Calculated properties

compound, space group, theory, result
HfNI, R-3m, r2SCAN+rVV10, Vzz(Hf) 3.02 ×10²¹ V/m²; asymmetry parameter η of the Hf EFG tensor 0.00; abs(CQ) for Hf 246 MHz; maximum hafnium nuclear quadrupole resonance (NQR) frequency 52.8 MHz; Vzz(N) -1.43 ×10²¹ V/m²; asymmetry parameter η of the N EFG tensor 0.00
C9H7IN2O, P-1, r2SCAN+rVV10, Vzz(O) -15.7 ×10²¹ V/m²; asymmetry parameter η of the O EFG tensor 0.10; abs(CQ) for O 9.73 MHz; maximum oxygen nuclear quadrupole resonance (NQR) frequency 2.91 MHz; Vzz(I) 109 ×10²¹ V/m²; asymmetry parameter η of the I EFG tensor 0.06
Ca4AuInPb2 intermetallic, R-3m, r2SCAN, Vzz(In) -1.97 ×10²¹ V/m²; asymmetry parameter η of the In EFG tensor 0.00; abs(CQ) for In 36.7 MHz; maximum indium nuclear quadrupole resonance (NQR) frequency 6.11 MHz
LaPd6Zn intermetallic, P4/mmm, r2SCAN, Vzz(La) -1.77 ×10²¹ V/m²; asymmetry parameter η of the La EFG tensor 0.00; abs(CQ) for La 8.81 MHz; maximum lanthanum nuclear quadrupole resonance (NQR) frequency 1.89 MHz; Vzz(Zn) -0.70 ×10²¹ V/m²; asymmetry parameter η of the Zn EFG tensor 0.00
La6Rh4Ag intermetallic, Cmcm, r2SCAN, Vzz(Ag) 1.73 ×10²¹ V/m²; asymmetry parameter η of the Ag EFG tensor 0.08
Mg2PdGa3 intermetallic, Pmm2, r2SCAN, Vzz(Pd) 3.12 ×10²¹ V/m²; asymmetry parameter η of the Pd EFG tensor 0.13; abs(CQ) for Pd 49.8 MHz; maximum palladium nuclear quadrupole resonance (NQR) frequency 14.9 MHz
BaSr5Ag6 intermetallic, Cmmm, r2SCAN, Vzz(Ba) -0.54 ×10²¹ V/m²; asymmetry parameter η of the Ba EFG tensor 0.55; abs(CQ) for Ba 3.09 MHz; maximum barium nuclear quadrupole resonance (NQR) frequency 1.62 MHz
silver magnesium nickel chloride (AgMgNiCl6), C2/c, r2SCAN+U, Vzz(Ag) -8.73 ×10²¹ V/m²; asymmetry parameter η of the Ag EFG tensor 0.26; Vzz(Mg) -1.27 ×10²¹ V/m²; asymmetry parameter η of the Mg EFG tensor 0.19; abs(CQ) for Mg 6.12 MHz; maximum magnesium nuclear quadrupole resonance (NQR) frequency 1.82 MHz
Y2Rh3Zn, R-3m, r2SCAN, Vzz(Y) 1.64 ×10²¹ V/m²; asymmetry parameter η of the Y EFG tensor 0.00; Vzz(Rh) 9.98 ×10²¹ V/m²; asymmetry parameter η of the Rh EFG tensor 0.96; Vzz(Zn) -5.80 ×10²¹ V/m²; asymmetry parameter η of the Zn EFG tensor 0.00
NaInCl2F2, P2/c, r2SCAN, Vzz(Na) 1.11 ×10²¹ V/m²; asymmetry parameter η of the Na EFG tensor 0.79; abs(CQ) for Na 2.80 MHz; maximum sodium nuclear quadrupole resonance (NQR) frequency 1.54 MHz; Vzz(In) 3.58 ×10²¹ V/m²; asymmetry parameter η of the In EFG tensor 0.93
strontium arsenide (SrAs), P-6m2, r2SCAN+rVV10, Vzz(As) 33.9 ×10²¹ V/m²; asymmetry parameter η of the As EFG tensor 0.00; abs(CQ) for As 255 MHz; maximum arsenic nuclear quadrupole resonance (NQR) frequency 127 MHz
Sc5RuAu4, P4/mmm, r2SCAN, Vzz(Ru) 5.56 ×10²¹ V/m²; asymmetry parameter η of the Ru EFG tensor 0.00; abs(CQ) for Ru 61.9 MHz; maximum ruthenium nuclear quadrupole resonance (NQR) frequency 18.6 MHz
BiMnSbO6, P42nm, r2SCAN+U, Vzz(Bi) 14.9 ×10²¹ V/m²; asymmetry parameter η of the Bi EFG tensor 0.18; abs(CQ) for Bi 153 MHz; maximum bismuth nuclear quadrupole resonance (NQR) frequency 25.4 MHz; Vzz(Mn) 3.07 ×10²¹ V/m²; asymmetry parameter η of the Mn EFG tensor 0.47
magnesium platinum tin phosphide (MgPt7Sn2P2), I4/mmm, r2SCAN, Vzz(Mg) 0.11 ×10²¹ V/m²; asymmetry parameter η of the Mg EFG tensor 0.00; abs(CQ) for Mg 0.523 MHz; maximum magnesium nuclear quadrupole resonance (NQR) frequency 0.157 MHz; Vzz(Sn) -1.40 ×10²¹ V/m²; asymmetry parameter η of the Sn EFG tensor 0.00
rubidium calcium bromide (Rb2Ca3Br8), C2/m, r2SCAN+rVV10, Vzz(Rb) -2.65 ×10²¹ V/m²; asymmetry parameter η of the Rb EFG tensor 0.17; abs(CQ) for Rb 8.54 MHz; maximum rubidium nuclear quadrupole resonance (NQR) frequency 4.29 MHz
K2Cu5Te5, Cmcm, r2SCAN+rVV10, Vzz(K) -0.54 ×10²¹ V/m²; asymmetry parameter η of the K EFG tensor 0.51; abs(CQ) for K 0.788 MHz; maximum potassium nuclear quadrupole resonance (NQR) frequency 0.411 MHz
CsU2O4F5, Cmcm, r2SCAN, Vzz(Cs) 2.75 ×10²¹ V/m²; asymmetry parameter η of the Cs EFG tensor 0.18; abs(CQ) for Cs 0.228 MHz; maximum cesium nuclear quadrupole resonance (NQR) frequency 0.049 MHz
La2NiIr3Sn4, P-4m2, r2SCAN, Vzz(La) 7.01 ×10²¹ V/m²; asymmetry parameter η of the La EFG tensor 0.39; abs(CQ) for La 34.9 MHz; maximum lanthanum nuclear quadrupole resonance (NQR) frequency 7.37 MHz; Vzz(Ni) -5.21 ×10²¹ V/m²; asymmetry parameter η of the Ni EFG tensor 0.00
Ta3RuRh2 intermetallic, P4/mmm, r2SCAN, Vzz(Ru) 5.91 ×10²¹ V/m²; asymmetry parameter η of the Ru EFG tensor 0.00; abs(CQ) for Ru 65.7 MHz; maximum ruthenium nuclear quadrupole resonance (NQR) frequency 19.7 MHz
InGeSbO6, P42nm, r2SCAN, Vzz(In) 5.98 ×10²¹ V/m²; asymmetry parameter η of the In EFG tensor 0.12; abs(CQ) for In 112 MHz; maximum indium nuclear quadrupole resonance (NQR) frequency 18.6 MHz; Vzz(Ge) -2.19 ×10²¹ V/m²; asymmetry parameter η of the Ge EFG tensor 0.36
La6Mg5Ag intermetallic, Cmmm, r2SCAN, Vzz(Ag) 1.67 ×10²¹ V/m²; asymmetry parameter η of the Ag EFG tensor 0.06
lanthanum palladium silicide (LaPd4Si12), Im-3, r2SCAN, Vzz(La) 0.00 ×10²¹ V/m²; Vzz(Pd) 1.47 ×10²¹ V/m²; asymmetry parameter η of the Pd EFG tensor 0.00; abs(CQ) for Pd 23.4 MHz; maximum palladium nuclear quadrupole resonance (NQR) frequency 7.02 MHz; Vzz(Si) -2.85 ×10²¹ V/m²
thallium cadmium iron chloride (TlCdFe2Cl8), P1, r2SCAN+U+rVV10, Vzz(Tl) -9.78 ×10²¹ V/m²; asymmetry parameter η of the Tl EFG tensor 0.27; Vzz(Cd) -2.98 ×10²¹ V/m²; asymmetry parameter η of the Cd EFG tensor 0.22
rubidium calcium mercury fluoride (Rb2CaHgF6), Fm-3m, r2SCAN, Vzz(Rb) 0.00 ×10²¹ V/m²; Vzz(Ca) 0.00 ×10²¹ V/m²; Vzz(Hg) 0.00 ×10²¹ V/m²; Vzz(F) 5.60 ×10²¹ V/m²; asymmetry parameter η of the F EFG tensor 0.00
Sc8RhCu2 intermetallic, C2/m, r2SCAN, Vzz(Rh) -5.25 ×10²¹ V/m²; asymmetry parameter η of the Rh EFG tensor 0.79; Vzz(Cu) -4.01 ×10²¹ V/m²; asymmetry parameter η of the Cu EFG tensor 0.51; abs(CQ) for Cu 21.3 MHz; maximum copper nuclear quadrupole resonance (NQR) frequency 11.1 MHz
Na2VPN4, I-4, r2SCAN, Vzz(N) 2.61 ×10²¹ V/m²; asymmetry parameter η of the N EFG tensor 0.19; abs(CQ) for N 1.29 MHz; maximum nitrogen nuclear quadrupole resonance (NQR) frequency 1.03 MHz
Li6VCl8 Suzuki phase, -, r2SCAN+U, Vzz(Li) 0.007 ×10²¹ V/m²; asymmetry parameter η of the Li EFG tensor 0.34; abs(CQ) for Li 0.0064 MHz; maximum lithium nuclear quadrupole resonance (NQR) frequency 0.0033 MHz; Vzz(V) 0.00 ×10²¹ V/m²
cobalt niobium telluride (CoNbTe2), P3m1, r2SCAN+rVV10, Vzz(Co) -0.25 ×10²¹ V/m²; asymmetry parameter η of the Co EFG tensor 0.00; abs(CQ) for Co 2.49 MHz; maximum cobalt nuclear quadrupole resonance (NQR) frequency 0.535 MHz; Vzz(Nb) 3.30 ×10²¹ V/m²; asymmetry parameter η of the Nb EFG tensor 0.00
Tc2Cl8F, C2/m, r2SCAN+rVV10, Vzz(Tc) -10.5 ×10²¹ V/m²; asymmetry parameter η of the Tc EFG tensor 0.43; abs(CQ) for Tc 32.9 MHz; maximum technetium nuclear quadrupole resonance (NQR) frequency 5.40 MHz; Vzz(F) 17.3 ×10²¹ V/m²; asymmetry parameter η of the F EFG tensor 0.22
lithium actinium thorium nitride (LiAcTh2N4), Cmcm, r2SCAN, Vzz(Th) 25.2 ×10²¹ V/m²; asymmetry parameter η of the Th EFG tensor 0.16; abs(CQ) for Th 1897 MHz; maximum thorium nuclear quadrupole resonance (NQR) frequency 566 MHz
potassium silver chloride (KAg5Cl6), C2/m, r2SCAN, Vzz(K) 0.30 ×10²¹ V/m²; asymmetry parameter η of the K EFG tensor 0.22; abs(CQ) for K 0.440 MHz; maximum potassium nuclear quadrupole resonance (NQR) frequency 0.222 MHz
LaAg3 intermetallic, Pmmn, r2SCAN, Vzz(La) -2.67 ×10²¹ V/m²; asymmetry parameter η of the La EFG tensor 0.20; abs(CQ) for La 13.3 MHz; maximum lanthanum nuclear quadrupole resonance (NQR) frequency 2.83 MHz